Calculated properties

Within r²SCAN, neutral V(P) (next to 3 Ca and 4 Mg) in trigonal CaMg5P4 [P-3m1] (40-atom cell) is found to have a highest spin moment of any atom of 0.056 Bohr magnetons.
N(O) in β-PbTeO3 (site 4a at 0.06 0.88 0.95) was studied in r2SCAN with HSE06 band edges, where its (2+/3+) charge transition level above the VBM equals 0.69 eV and its (2+/3+) charge transition level below the CBM equals 3.13 eV.
Within PBEsol, Mo3AlGa2Sb3 [Fmm2] (-0.8% biaxial strain in the (100) plane) is found to have a volume per atom of 16.7 Å3/atom.
Y2O2IBr [P4mm] was studied in r2SCAN shifted to the HSE06 gap+SOC, where its optical absorption edge at 1 μm⁻¹ (direct transitions only) equals 4.99 eV, its calculated offset of the absorption onset above the band gap equals 0.60 eV, its optical absorption edge at 10 μm⁻¹ (direct transitions only) equals 5.42 eV, its absorption coefficient at 589 nm from direct transitions equals 0.00 per μm and its ideal PCE at 0.5 μm absorber thickness (direct transitions only) equals 0.0 %.
Y2TaPd9 [P4/mmm] was studied in r²SCAN, where its unscreened free-carrier plasma energy ħω_p equals 3.24 eV, its first (lowest) plasmon energy equals 9.62 eV, its absorptance averaged over the solar spectrum in the opaque limit equals 46 %, its VLT (10 nm film) equals 14 %, its spectral width of the hyperbolic regime equals 0.00 eV and its average interband ε₂ between 800 and 2500 nm equals 10.
H(i) in cubic BePo [F-43m] was studied in the study of a defect (r2SCAN, against HSE06's band edges), where its defect formation energy (DFE) with EF at the center of the band gap, under defect-favoring growth conditions equals 1.37 eV.
monoclinic MnCo2Pd8 [C2/m] was studied in PBEsol, where its volume per atom equals 13.8 Å3/atom.
monoclinic IrIn2 [C2/m] (+4.5% biaxial strain in the (001) plane) was studied in MACE-MPA-0 (machine-learned potential) (remark: without LO-TO splitting), where its top zone-centre optical mode equals 149 cm⁻¹.
monoclinic Sr3Ni2In3 [C2/m] was studied in r²SCAN, where its interband imaginary permittivity ε″ at 0.5 eV equals 74, its interband imaginary permittivity ε″ at 0.75 eV equals 42, its interband imaginary permittivity ε″ at 1 eV equals 26, its interband imaginary permittivity ε″ at 1.25 eV equals 20, its interband imaginary permittivity ε″ at 1.5 eV equals 16 and its interband imaginary permittivity ε″ at 2 eV equals 12.
Within LDA, the (11-20) surface plane of trigonal KLi2LuSb2 [P-3m1] (11.5 Å film) is found to have a conduction band minimum below the vacuum level of 3.14 eV.
monoclinic ordered Mo0.75W0.25O3 [Cm] (+2% biaxial strain in the (001) plane) was studied in G0W0+BSE, where its exciton binding energy (lowest direct state) equals 0.738 eV and its refractive index n at 589 nm with electron-hole interaction equals 2.340.
monoclinic Fe5O8 [C2/m] (at 300 K) was studied in r2SCAN+U, where its lattice thermal conductivity κL equals 6.6 W/(m·K), its isotope-pure lattice thermal conductivity (LTC) equals 6.6 W/(m·K), its κph with boundary scattering for 100 nm grains equals 4.6 W/(m·K), its lattice thermal diffusivity (D_lat) equals 2.2 mm²/s, its isochoric heat capacity per unit volume equals 2.94 MJ/(m³ K) and its specific-heat-weighted anharmonic phonon linewidth in percent of frequency equals 2.5.
Within r²SCAN, monoclinic OsGe2 [C2/m] is found to have a √⟨v_F²⟩ of 2.00 10⁵ m/s, a plasma frequency ωp along a of 0.74 eV, an unscreened plasma frequency along b of 0.64 eV and a plasma frequency for light polarized along c of 1.06 eV.
monoclinic HgP2 [P21/c] was studied in r²SCAN, where its rigidity modulus equals 30.5 GPa, its Young modulus equals 78.4 GPa, its transverse contraction ratio equals 0.29, its mass density equals 6.26 g/cm3, its incompressibility K equals 60.4 GPa and its elastic anisotropy index Aᵁ equals 0.80.
rhombohedral Na2AgCrBr6 [R3] was studied in r2SCAN+SOC, where its magnetic anisotropy constant K equals -0.011 MJ/m³ and its net spin magnetization equals 0.13 T.
Within r²SCAN, tetragonal MgPt9Sn2 [P4/mmm] is found to have a n(Pt 5d) per atom summed over filled states of 9.0, a normalized first moment of the occupied Pt 5d projected density of states about EF of -3.32 eV, a n(Sn 5s) per atom summed over filled states of 1.5, a normalized first moment of the occupied Sn 5s projected density of states about EF of -7.90 eV, a n(Sn 5p) per atom summed over filled states of 2.5 and a normalized first moment of the occupied Sn 5p projected density of states about EF of -5.24 eV.
Within PBEsol, tetragonal Mn6GaGe [P4/mmm] (-2% biaxial strain in the (100) plane) is found to have a volume per atom of 11.8 Å3/atom.
Within r²SCAN, tetragonal Sr4YMg5 [P4/mmm] is found to have a n(Y 4d) per atom summed over filled states of 2.6 and a normalized first moment of the occupied Y 4d projected density of states about EF of -0.99 eV.
Within HSE06+SOC, electrons in orthorhombic ordered Ga0.2Al0.8Sb [Imm2] is found to have a 900 K Seebeck coefficient when doped to 1e+18 carriers per cubic centimeter of -668 uV/K, a 900 K Seebeck coefficient when doped to 1e+19 carriers per cubic centimeter of -471 uV/K, a 900 K Seebeck coefficient when doped to 1e+20 carriers per cubic centimeter of -280 uV/K and a 900 K Seebeck coefficient when doped to 1e+21 carriers per cubic centimeter of -119 uV/K.
Sc2ZrCu4Si4 [Immm] was studied in r²SCAN, where its n(Sc 3d) per atom summed over filled states equals 2.0, its normalized first moment of the occupied Sc 3d projected density of states about EF equals -2.59 eV, its n(Zr 4d) per atom summed over filled states equals 3.2, its normalized first moment of the occupied Zr 4d projected density of states about EF equals -2.61 eV, its n(Cu 3d) per atom summed over filled states equals 9.7 and its normalized first moment of the occupied Cu 3d projected density of states about EF equals -4.08 eV.
Within r²SCAN, monoclinic MgRh [C2/m] is found to have a ħω_p of 4.54 eV, an rms electron group velocity at EF of 6.05 ×10⁵ m/s, an interconnect figure of merit ρλ of 15.5 ×10⁻¹⁶ Ω m², a ħω_p,min of 3.44 eV, a ħω_p (max) of 5.50 eV and a ρ0λ along the best axis of 10.4 ×10⁻¹⁶ Ω m².
orthorhombic Pd14AuAl [Amm2] was studied in r²SCAN, where its nearest-neighbour bond length d(Pd–Al) equals 2.72 Å, its first-neighbor distance r(Pd–Pd) equals 2.73 Å and its nearest-neighbour bond length d(Pd–Au) equals 2.75 Å.
tetragonal Ag2InBS4 [I-4] was studied in PBEsol (remark: doubtful), where its εs equals 11.1.
Within r²SCAN, orthorhombic Ta4Ga2C [Pbam] is found to have an interband imaginary permittivity ε″ at 3 eV of 17 and an interband imaginary permittivity ε″ at 5 eV of 11.